Computed values

Compound & Space group & System & Theory & Remark & Result \\
\hline
KSeO3F & P-3m1, #164 & - & DFT-r2SCAN & - & 3p-projected electron count per K site in the occupied bands 6.0; centroid of the occupied K 3p PDOS (E_VBM = 0) -10.44 eV; 4p-projected electron count per Se site in the occupied bands 1.4; centroid of the occupied Se 4p PDOS (E_VBM = 0) -5.01 eV; 2p-projected electron count per O site in the occupied bands 4.9; centroid of the occupied O 2p PDOS (E_VBM = 0) -1.79 eV \\
Ca2InGaS5 & Cmc2_1, #36 & - & DFT-r2SCAN & signs depend on the cell's orientation & ionic contribution to the clamped EO tensor element r23 2.33 pm/V; ionic contribution to the clamped EO tensor element r13 0.90 pm/V; ionic contribution to the clamped EO tensor element r51 -0.33 pm/V; ionic contribution to the clamped EO tensor element r42 -0.14 pm/V; ionic contribution to the clamped EO tensor element r33 -0.04 pm/V \\
CeNiGa & P-62m, #189 & - & DFT-r2SCAN & - & shear modulus 41.8 GPa; modulus of elasticity in tension 110 GPa; Poisson ratio 0.32; crystal density 8.29 g/cm³; modulus of hydrostatic compression 97.1 GPa; A_U 0.75 \\
LiPd2Pt & Cmmm, #65 & - & DFT-r2SCAN & - & mean atomic volume 14.3 Å^3/atom \\
Mn2Fe9Co5 & P4/mmm, #123 & - & DFT-PBEsol & - & DOS within ~0.4 eV of E_F 0.919 states/eV per atom; spin polarisation of the electronic states near the Fermi level 4.16 %; maximum local spin moment 2.535 μ_B \\
hexagonal perovskite rubidium magnesium hydride & - & at 300 K & DFT-r2SCAN & - & κ_ph ∥ a 6.6 W/m·K; lattice thermal conductivity κ_l in the b direction 6.6 W/m·K; phonon thermal conductivity parallel to c 6.8 W/m·K \\
WMoN4 & P-6m2 & - & DFT-r2SCAN & - & shear modulus 230 GPa; modulus of elasticity in tension 569 GPa \\
Pm-3m SrTiO3(110) on F-43m BP(110) & - & - & r2SCAN+rVV10 with HSE06 band edges & - & valence band step from BP to SrTiO3 -2.74 eV; conduction band step from BP to SrTiO3 -1.36 eV \\
Ru3CuAl4 & P2/m & - & DFT-r2SCAN & - & average distance from the Ru site to the atoms in its nearest-neighbour shell 2.691 Å \\
baddeleyite-type hafnium oxide & - & Li–Sc defect pair (Li_i–Sc_Hf) & DFT-r2SCAN & some electrons of Sc_Hf–Li_i(-1) may be the host's own; at or just beyond a band edge in HSE06 & double acceptor level (-/2-) above E_v 4.84 eV \\
AgGaCl3Br & P1, #1 & +2% uniaxial strain along [100], other dimensions held & DFT-r2SCAN & - & frequency of the lowest Γ-point optical mode (negative values denote imaginary frequencies) 26.35 cm^-1 \\
AgAuZnGa & F-43m, #216 & Mössbauer hyperfine parameters of 197Au & DFT-r2SCAN & - & quadrupole splitting ΔE_Q of Au 0.00 mm/s \\
Ca2SnO4 & Pbam & - & DFT-r2SCAN & - & distance between the nearest tin and oxygen atoms 2.03 Å; distance between the nearest calcium and oxygen atoms 2.35 Å \\
amorphous silicon boron oxide (B/(Si+B) = 0.42) & - & - & r2SCAN+rVV10 & a learned potential made the glass & mass per unit volume 2.081 g/cm³; modulus of elasticity in tension 43.581 GPa; ⟨CN_cation⟩ 3.578; average distance between bonded atoms 1.530 Å; energy of formation ΔE_f -2.800 eV atom⁻¹ \\
Sc3NiSi3 & Pnma, #62 & - & DFT-r2SCAN & - & mean atomic volume 16.5 Å^3/atom \\
Rb2NaCeAt6 & Fm-3m, #225 & - & r2SCAN+rVV10 & - & 4p-projected electron count per Rb site in the occupied bands 6.0; centroid of the occupied Rb 4p PDOS (E_VBM = 0) -11.94 eV; 5d-projected electron count per Ce site in the occupied bands 1.8; centroid of the occupied Ce 5d PDOS (E_VBM = 0) -3.07 eV; 4f-projected electron count per Ce site in the occupied bands 1.3; centroid of the occupied Ce 4f PDOS (E_VBM = 0) -0.20 eV \\
CaMnSbO6 & P-31c, #163 & at 300 K & r2SCAN+U & metallic, and in good metals electrons carry most of the heat; the lattice part leaves out scattering by electrons, so may be too high & grain-interior phonon thermal conductivity parallel to a at 100 nm grain size 4.4 W/m·K; single-grain lattice thermal conductivity κ_l (b axis, 100 nm grain) 4.4 W/m·K; grain-interior phonon thermal conductivity parallel to c at 100 nm grain size 1.9 W/m·K \\
LaRhSn2 & Cmcm, #63 & isolated Si solute atom & DFT-r2SCAN & it replaces Sn; with a chemical potential of -0.56 eV for the replaced atom & dissolution energy from the elemental solute -0.81 eV \\
TiVN & P21/c & (100) surface, 10.0 Å film & MS-B86bl & - & work function φ 2.96 eV \\
BiTeI (bismuth telluroiodide) & P2_1/m, #11 & I interstitial (I_i), in equilibrium with the phases into which the crystal would decompose & r2SCAN+rVV10 with HSE06 band edges & further charges may be stable & formation energy for E_F in the middle of the band gap 2.27 eV \\
Ba40NbGeBi14O16 & I4/mmm, #139 & - & r2SCAN+rVV10 & - & bulk modulus K 40 GPa \\
LaSiTe3 & P2_1/c, #14 & - & r2SCAN+rVV10 & - & average electron effective mass 1.10 m_0 \\
CaBi & P63/mmc & - & PBEsol+SOC & - & unscreened plasma energy ħω_pl 4.3 eV; rms electron speed at E_F 0.96 ×10⁶ m/s; N_↑(E_F) + N_↓(E_F) 0.25 per eV per atom; electron-phonon coupling strength 0.24; transport e-ph coupling strength (λ_tr) 0.30; phonon energy ħω where cumulative λ_tr(ω) reaches λ_tr/2 9.7 meV \\
P2SeS4 & C2/c & - & DFT-r2SCAN & - & mean atomic volume 27.1 Å^3/atom \\
Rb6HgSe4 & P63mc & - & r2SCAN+rVV10 shifted to the HSE06 gap & - & n_o(589 nm) 2.25; refractive index at 589 nm for light polarized along c 2.27 \\
C4H16B5NO11 & P1 & +0.75% biaxial strain in the (001) plane & HSE06+D3 & - & calculated band-gap energy 7.20 eV \\
NiCuAl2 & Fm-3m, #225 & (110)-oriented surface, 4.1 Å film & DFT (LDA) & doubtful: it includes the strain energy of another functional's geometry & specific surface energy 1.59 J m-2 \\
zeta-Ti4N3 & - & - & MEAM (force field) & - & mean atomic volume 10.6 Å^3/atom \\
FeSbSe & P2_1/c, #14 & Sb(3d) photoemission peak, reference: antimony, in space group 166 & DFT-r2SCAN & - & BE relative to the VBM 527.57 eV; shift in binding energy -0.63 eV; initial-state term of the binding energy shift ΔE_B -0.83 eV; core-level shift due to final-state effects 0.20 eV \\
Sc5Rh4In & P4/mmm & - & DFT-r2SCAN & - & intraband plasma frequency 3.76 eV; Fermi-surface rms average of v_F 4.68 ×10⁵ m/s; product of resistivity and mean free path 18.1 ×10⁻¹⁶ Ω m²; minimum plasma frequency 3.58 eV; largest principal plasma frequency 4.10 eV; figure of merit ρλ along the optimal transport axis 15.1 ×10⁻¹⁶ Ω m² \\
Nb2RhSe6 & C2/m, #12 & - & r2SCAN+rVV10 & - & 450 nm reflectance 38 %; 550 nm reflectance 35 %; 633 nm reflectance 38 %; 650 nm reflectance 39 % \\
Zn5Ga4 & I4/mmm & - & DFT-r2SCAN & - & average atomic basin volume of zinc from Bader analysis 15.7 Å³; average atomic basin volume of gallium from Bader analysis 17.3 Å³ \\